compound & space group & functional & result \\
\hline
MgCdRh$_2$Ge & Cm & HSE12s & unit cell volume 171.2 Å³; number of formula units Z 2 \\
PtTe & R-3m & rev-vdW-DF2 & unit cell volume (hexagonal axes, Z = 6) 277.8 Å³ \\
ScTiSb & I4/mmm & r2SCAN+rVV10 & unit cell volume 250.1 Å³; number of atoms in the cell 12 \\
L12 Fe$_3$Ni & Pm-3m & r2SCAN meta-GGA & volume of the conventional unit cell 46.64 Å³; number of formula units Z 1; volume per atom 11.66 Å³ \\
titanium disulfide & Pa-3 & DFT-LDA & unit cell volume 204.1 Å³; number of formula units Z 4 \\
A15 trichromium silicide & - & r2SCAN meta-GGA & unit cell volume (8 atoms) 89.91 Å³ \\
YBiGa2O6 & R3 & DFT (PBE) & cell volume (hexagonal axes) 364.8 Å³; number of formula units Z 3; volume per atom 12.16 Å³ \\
LaAg$_3$SnO$_5$ & C2/m & r2SCAN+rVV10 & unit cell volume 654.0 Å³; number of atoms in the cell 40 \\
HfNi$_6$Sn & P-6m2 & HSE12 & conventional cell volume 99.58 Å³; number of atoms in the cell 8 \\
CsLaIr4Si4 & P4/nmm & r2SCAN meta-GGA & conventional cell volume (Z = 2) 421.6 Å³ \\
Ru$_2$CoIrSi$_8$ & R3m & DFT (PBEsol) & cell volume (hexagonal axes) 514.7 Å³; number of formula units Z 3 \\
Ti$_5$Ge$_3$ & P6$_3$/mcm & r2SCAN meta-GGA & unit cell volume 256.3 Å³; number of atoms in the cell 16 \\
barium nitride hydride & P-3m1 & rVV10 & cell volume V (4 atoms) 92.28 Å³ \\
Pb$_3$SrNb$_2$O$_9$ & P-3m1 & AM05 & cell volume (Z = 1) 237.0 Å³ \\
W3Te2Se4 & C2/m & r2SCAN meta-GGA & unit-cell volume 893.5 Å³; number of formula units Z 4 \\
BaMg$_2$Pd$_3$ & P6/mmm & r2SCAN meta-GGA & volume of the conventional unit cell 124.4 Å³; number of atoms in the cell 6; volume per atom 20.74 Å³ \\
PbSnO$_2$ & Imma & DFT (PBE) & volume of the unit cell 332.6 Å³; number of atoms in the cell 16; volume per atom 20.79 Å³ \\
Al$_2$Sn$_2$Se$_5$ & C2/m & r2SCAN+rVV10 & conventional cell volume (18 atoms) 524.3 Å³; volume per atom 29.13 Å³ \\
Mo$_2$ReSSe$_5$ & Cm & rev-vdW-DF2 & conventional cell volume (18 atoms) 355.7 Å³ \\
MgTi$_2$O$_4$ & Fd-3m & SOGGA & volume of the conventional unit cell (56 atoms) 596.3 Å³; volume per atom 10.65 Å³ \\
InGaSSe & P3m1 & r2SCAN+D4 & unit-cell volume (8 atoms) 204.2 Å³; volume per atom 25.52 Å³ \\
LiMoRh6 & P-6m2, No. 187 & r2SCAN meta-GGA & cell volume V 109.1 Å³; number of formula units Z 1 \\
NiRuP & F-43m & r2SCAN meta-GGA & unit cell volume (Z = 4) 152.8 Å³ \\
YScGaN3 & Imm2 & PET-OMat-S (machine-learned potential) & volume of the unit cell 146.2 Å³; number of atoms in the cell 12 \\